First-principles data

CrLa₆Ge₂S₁₄ (No. 1) by r²SCAN => magnetic moment 0.00 μB/atom
CuTbC₂ (No. 38) by HSE06 => magnetic moment 1.52 μB/atom
Pd₄NiFe (No. 65) by r²SCAN => magnetic moment 0.92 μB/atom
AlPtFeHf (No. 216) by LDA => magnetic moment 0.24 μB/atom
C₅H₄ (No. 121) by r2SCAN+rVV10 => magnetic moment 0.00 μB/atom
Bi₁₆AgYLu₁₄O₄₈ (No. 1) by r2SCANh => magnetic moment 0.00 μB/atom
wolframite-type NiMoO4 (P2/c), at 5 GPa by mTASK => magnetic moment 0.33 μB/atom
MnAl2O4 spinel (Fd-3m) by revPBE (remark: in its own antiferromagnetic order) => magnetic moment 0.00 μB/atom
β-calcium nitride by r²SCAN => magnetic moment 0.00 μB/atom
OsCoBiO₆ (No. 149) by r2SCAN+U => magnetic moment 0.22 μB/atom
Ag₄Fe₅ (No. 139) by r²SCAN => magnetic moment 1.63 μB/atom
AgPd₆Ni₂ (No. 187) by r²SCAN => magnetic moment 0.00 μB/atom
PdCo₃Nb₂ (No. 5) by PBEsol+SOC => magnetic moment 0.34 μB/atom
BaCoPuO6 (P-31c) by r2SCAN+U => magnetic moment 0.11 μB/atom
W₃Mg₃La₄O₁₈ (No. 12) by HSE06 => magnetic moment 0.00 μB/atom
Ga₄Co₉Ce (No. 140) by r²SCAN => magnetic moment 0.94 μB/atom